## Sr2MnHfO6 (space group I4/m)
Boltzmann equation in r2SCAN+U results
remark: without scattering by spins
ratio of maximum to minimum directional lattice thermal conductivity at 300 K from the Boltzmann transport equation with r2SCAN+U: 1.10
minimum over directions of the lattice thermal conductivity κl at 300 K from Boltzmann transport using r2SCAN with a Hubbard U correction: 3.98 W/mK
Tr(κph)/3 at 300 K from the phonon Boltzmann equation at the r2SCAN+U level: 4.12 W/mK
mean phonon thermal conductivity κph at 300 K and 20 nm grain size calculated using r2SCAN with a Hubbard U correction: 3.16 W/mK

## hexagonal WC(10-10) deposited on cubic TiN(100)
r2SCAN+rVV10 results
work of separation per unit area: 2.28 J/m^2
minimum interfacial distance: 2.14 Å
Φ(film) − Φ(substrate): 2.78 eV

## SrAl2O4 (space group P63), (10-10) surface, ending in 2 O over O, from the bulk band edges
r²SCAN results
E_vac − E_CBM: 1.67 eV

## In2O3 (space group Cmc21), +1.5% biaxial strain in the (001) plane
r²SCAN results
average electron effective mass: 0.29 mₑ
lab value: unstrained In2O3 (Ia-3): electron mass 0.3 m_e (density-of-states)

## BiCd2SbO6 (space group R3)
r2SCAN shifted to the HSE06 gap results
long-wavelength refractive index: 2.18
optical permittivity ε_opt: 4.75
real refractive index (589 nm): 2.27
long-wavelength refractive-index anisotropy: 0.048
birefringence at 589 nm: 0.049
Vd: 17

## TlSn5Br12 (space group C2/m)
r2SCAN+rVV10 results
computed band gap: 0.00 eV

## Ba2Sr2Ga3 (space group C2/m)
r²SCAN results
plasma frequency: 2.67 eV
RMS Fermi velocity: 3.88 ×10⁵ m/s
electrical resistivity times electron MFP: 29.2 ×10⁻¹⁶ Ω m²
ħω_p,min: 1.78 eV
maximum plasma frequency: 3.61 eV
best-axis ρλ: 18.8 ×10⁻¹⁶ Ω m²

## PbBiBr5 (space group P21/m)
r2SCAN+rVV10 results
Pb 6s orbital occupancy per atom: 2.0
normalized first moment of the occupied Pb 6s projected density of states about the VBM: -6.17 eV
Pb 6p orbital occupancy per atom: 1.4
Bi 6s orbital occupancy per atom: 2.0
normalized first moment of the occupied Bi 6s projected density of states about the VBM: -9.57 eV
Bi 6p orbital occupancy per atom: 2.0

## LiSr3TaO6 (space group R-3c)
r²SCAN results
mh* (Fröhlich model): 3.3 mₑ
Frohlich mass (electron): 1.1 mₑ

## Co3Ge (space group P63/mmc)
r²SCAN results
ε2 at 3 eV excluding the intraband (Drude) term: 11
ε2 at 5 eV excluding the intraband (Drude) term: 7.4

## Ba2CdReO6 (space group Fm-3m)
r²SCAN results
pressure coefficient of the band gap dE_g/dP: -2.0 meV/GPa
computed band gap volume deformation potential: 0.27 eV
computed V(∂Eg^dir/∂V): 0.03 eV
log-log slope of magnetic moment versus volume: 0.11
B: 134 GPa

## Y2PtP2S (space group P1)
r2SCAN+rVV10 results
remark: the magnetic order is undecided
largest atomic magnetic moment: 0.05 μ_B
magnetic polarization J: 0.01 T
absolute spin polarisation at the Fermi level: 36 %

## LaFe3B4O12 (space group R32)
r²SCAN results
remark: not the ground state
max. atomic spin moment ms: 4.098 μ_B

## Sb2S3 (space group R-3c), at 0.5 GPa
PBEsol results
remark: doubtful: it relaxed to a cell whose proportions differ from the given one's by over 8%
computed smallest valence-to-conduction band gap at the same k-point: 0.781 eV
lab value: Sb2S3 (Pnma) at ambient pressure: smallest direct gap 1.72 eV (single crystal, direct, optical absorption)

## Mg2PdGa (space group P63/mmc)
r²SCAN results
plasma frequency: 5.82 eV
RMS Fermi velocity: 8.95 ×10⁵ m/s
electrical resistivity times electron MFP: 13.8 ×10⁻¹⁶ Ω m²
ħω_p,min: 3.38 eV
maximum plasma frequency: 6.71 eV
best-axis ρλ: 10.9 ×10⁻¹⁶ Ω m²

## TiTa2Mo5 (space group I4/mmm), neutral Ti-on-Ta antisite, 32-atom cell, from the pure elements
r2SCAN+SOC results
remark: doubtful: it includes the strain energy of another functional's geometry
E_f: 0.31 eV

## hexagonal C(0001) deposited on cubic InAs(110)
r2SCAN+rVV10 results
minimum interfacial distance: 3.59 Å
interface dipole: -0.214 eV

## CaZrGeO5 (space group P-1)
Boltzmann equation in r2SCAN results
fractional contribution of intermode tunnelling to κph at T = 300 K from the phonon Boltzmann equation in r2SCAN: 20.48 %
κL,max/κL,min at 300 K (r2SCAN, BTE): 1.35
smallest eigenvalue of the κL tensor at 300 K (r2SCAN-BTE): 2.32 W/mK
mean relative phonon linewidth at 300 K (r2SCAN): 3.5 %
orientation-averaged phonon thermal conductivity at 300 K from r²SCAN Boltzmann transport calculations: 2.78 W/mK

## a-O0.6667Ti0.3333, Na interstitial
HSE06 results
remark: this method failed its lab check; a learned potential made the glass; the carrier often lies away from the defect
CTL standard deviation across sites, (+1/0), relative to E_VBM: 0.07 eV

## YMn2Pb2 (space group I4/mmm)
PBEsol results
remark: not the ground state; without LO-TO splitting
highest phonon wavenumber at q = 0 (without LO–TO splitting): 216 cm⁻¹

## Y2Pt3PdGa2 (space group P3m1)
MACE-MPA-0 (machine-learned potential) results
GH: 46.23 GPa
E_VRH: 122.4 GPa
elastic constant C11: 183.4 GPa
elastic constant C12: 106.3 GPa
elastic constant C13: 70.54 GPa
elastic constant C33: 184.6 GPa

## Mn4CoGaN2 (space group P-6m2)
r²SCAN results
log-log slope of magnetic moment versus volume: 0.98
B: 104 GPa

## a-Si0.71Ba0.29O1.71
r2SCAN+rVV10 results
remark: a learned potential made the glass
Cahill minimum lattice thermal conductivity at 300 K: 0.78 W/mK
Cahill–Pohl κ_min in the high-temperature limit: 0.85 W/mK
longitudinal sound velocity: 4.51 km/s
vT: 2.47 km/s

## cubic Sc2O3 (space group Ia-3), interstitial Cr
r2SCAN with HSE06 band edges results
remark: further charges may be stable
emission bandwidth at 300 K for hole capture by a center of charge +1: 0.56 eV

## MgCoGe2O6 (space group C2/c)
HSE06 results
remark: without scattering by spins
a-axis lattice thermal conductivity at 300 K (BTE, HSE06): 12.08 W/mK
phononic thermal conductivity κph parallel to the crystallographic b axis at 300 K from the BTE at the HSE06 level: 7.98 W/mK
HSE06 κph(300 K) along the crystallographic c axis from the Peierls–Boltzmann equation: 7.70 W/mK
directionally averaged lattice thermal conductivity κL of the isotopically pure crystal at 300 K from the HSE06 phonon BTE: 9.58 W/mK
κL along the highest-κL direction (BTE, HSE06, 300 K): 13.22 W/mK

## Ca2Co3Ga9 (space group C2/c)
r²SCAN results
Co 3d orbital occupancy per atom: 8.0
Co 3d-band center vs. EF (occupied states): -1.44 eV
Ga 4s orbital occupancy per atom: 1.1
Ga 4s-band center vs. EF (occupied states): -6.49 eV
Ga 4p orbital occupancy per atom: 2.3
Ga 4p-band center vs. EF (occupied states): -3.57 eV

## ScTa6C3S6 (space group C2/m)
r²SCAN results
electronic density of states at the Fermi level N(EF): 0.24 per eV per atom

## NiPt2Cu3 (space group Pmmm)
r²SCAN results
net magnetization: 0.23 Bohr magnetons per atom

## Fddd RuGa2(111) on Pbam Bi2Al4O9(010)
r2SCAN+rVV10 results
work of separation per unit area: 0.65 J/m^2
minimum interfacial distance: 1.92 Å
interface dipole: 0.66 eV

## TiRu7O16 (space group Immm)
r2SCAN, harmonic results
maximum phonon frequency (r2SCAN): 729 cm⁻¹
min. cell-doubling phonon freq. (r2SCAN, imaginary as negative): 23 cm⁻¹
ratio of upper to lower edge energy of the lowest-energy phonon gap with the r2SCAN meta-GGA (taken as 1 if gapless): 1.03
r2SCAN harmonic volumetric specific heat at 298 K: 2.89 MJ/(m³·K)

## Ba6Pt3Bi (space group P21/m)
r²SCAN results
electric field gradient Vzz at Bi: -14.6 ×10²¹ V/m²
asymmetry parameter of the electric field gradient at Bi: 0.54
magnitude of CQ(Bi): 148 MHz
highest-frequency Bi NQR line: 24.2 MHz

## ZnIn2SnO6 (space group R3)
r2SCAN+rVV10 results
orientation-averaged dn/dp: -3.86 10⁻³ per GPa
highest photoelastic stress coefficient: 4.31 per TPa
max. AOFM for longitudinal acoustic waves: 3.25 10⁻¹⁵ s³/kg
largest Brillouin scattering figure of merit n⁷p²/ρv: 114.8 10⁻⁹ m² s/kg